First-principles data

Q: What does vdW-DF-cx give for Y2GeTe7 in #35?
A: The formation energy is -0.76 eV/atom.

Task: estimate the DFT-r2SCAN result for ordered SrZr0.2Ti0.8O3 in #123.
Answer: formation energy -3.45 eV/atom

Q: What does r2SCAN+rVV10 give for Cu3Ga3Al2P2Se6 in I-43m?
A: The formation energy is -0.62 eV/atom.

Q: What does DFT-r2SCAN give for LaYMg2Au4 in #166?
A: The formation energy is -0.79 eV/atom.

Task: estimate the DFT-r2SCAN result for barium titanate in #12.
Answer: formation energy -3.29 eV/atom
Experiment gives BaTiO3 (α) a formation enthalpy of -3.424 eV/atom (298 K).

Task: estimate the MACE-MPA-0 (machine-learned potential) result for LaZnPTe in #166 (remark: doubtful: it includes the strain energy of another functional's geometry).
Answer: formation energy -0.91 eV/atom

Task: estimate the r2SCAN+rVV10 result for Sr3Nd2UAs6 in #12.
Answer: formation energy -1.43 eV/atom

Q: What does DFT-r2SCAN give for HfTiMoAl in F-43m?
A: The formation energy is -0.28 eV/atom.

Q: What does DFT-r2SCAN give for HfTaAl6 in P4/mmm?
A: The formation energy is -0.40 eV/atom.

Q: What does r2SCAN+rVV10 give for Cs2Li2CeSe4 in #12?
A: The formation energy is -1.66 eV/atom.

Q: What does r2SCAN+rVV10 give for LaNi3Rh2 in Cmmm?
A: The formation energy is -0.32 eV/atom.

Q: What does MACE-MPA-0 (machine-learned potential) give for Mo3Mn3Ir3Si2Ge in Imm2?
A: The formation energy is -0.33 eV/atom.

Task: estimate the DFT-r2SCAN result for Pd6Zn2Bi in #12.
Answer: formation energy -0.32 eV/atom

Task: estimate the DFT-r2SCAN result for CaZnSn2 in #123.
Answer: formation energy -0.28 eV/atom

Q: What does DFT-PBEsol give for MgHfRuAu in F-43m?
A: The formation energy is -0.40 eV/atom.

Task: estimate the r2SCAN+rVV10 result for Ca3AuSb in P21/m.
Answer: formation energy -0.89 eV/atom